DFT results

crystal & symmetry & functional & result \\
\hline
BaCu2Al & R-3m & GGA-PBEsol & conventional cell volume (hexagonal axes, 12 atoms) 266.8 Å³ \\
Ta$_8$Al & R$\bar{3}$, #148 & r2SCAN+D4 & volume of the conventional unit cell (hexagonal axes) 479.5 Å³; number of formula units Z 3 \\
SnSe & Pm$\bar{3}$m, #221 & HSE06 hybrid DFT & unit-cell volume (2 atoms) 48.48 Å³ \\
KLi3 & Fm-3m & r2SCAN meta-GGA & cell volume V (16 atoms) 528.7 Å³ \\
TaNb$_2$P$_3$ & Imm2, #44 & r2SCAN+rVV10 & unit cell volume 379.2 Å³; number of formula units Z 4 \\
InTaSe$_2$ & P$\bar{6}$m2, #187 & r2SCAN+rVV10 & volume of the conventional unit cell 89.76 Å³; number of atoms in the cell 4 \\
HgZn$_2$Se$_3$ & Cc, #9 & HSE06 hybrid DFT & unit cell volume 601.3 Å³; number of formula units Z 4; volume per atom 25.05 Å³ \\
AuMoN & P3m1, #156 & r2SCAN meta-GGA & unit cell volume (Z = 2) 78.24 Å³ \\
GdRh$_2$Si$_2$ & I4/mmm, #139 & rev-vdW-DF2 & unit cell volume (Z = 2) 164.6 Å³ \\
V$_2$CO & P6$_3$/mmc, #194 & PET-MAD-S 1.6 (machine-learned potential) & conventional cell volume (8 atoms) 72.96 Å³; volume per atom 9.120 Å³ \\
HfZr$_3$Se$_8$ & C222, #21 & MACE-MPA-0 (machine-learned potential) & volume of the unit cell (24 atoms) 660.3 Å³ \\
AlNi2Cu3 & P6/mmm & r2SCAN meta-GGA & volume of the unit cell 74.90 Å³; number of formula units Z 1 \\